[r2SCAN meta-GGA] Cu2ZnO4 (space group I41/a): unit cell volume = 285.0 Å³, number of atoms in the cell = 28
[r2SCAN meta-GGA] Ba2LaRhO6 (space group C2/m): unit cell volume (Z = 2) = 311.7 Å³
[WC] InAgO (space group P4/mmm): unit cell volume (Z = 1) = 51.32 Å³
[PET-OMAD-S (machine-learned potential)] InGa3Al2As6 (space group P3m1): unit cell volume = 284.0 Å³, number of atoms in the cell = 12, volume per atom = 23.67 Å³